First-principles data

| Compound | Space group | Case | Method | Result |
|---|---|---|---|---|
| La2ScHfPt2 | Ibam | - | r²SCAN | states at the Fermi level per eV per atom of its element (La 5d) 1.13; states at the Fermi level per eV per atom of its element (La 4f) 0.10; states at the Fermi level per eV per atom of its element (Sc 3d) 0.85; states at the Fermi level per eV per atom of its element (Hf 5d) 0.89; states at the Fermi level per eV per atom of its element (Pt 5d) 0.14 |
| Gd2Ti4O11 | C2/c | (10-1) surface, ending in O over O and Gd | r²SCAN | computed gap at face 3.53 eV |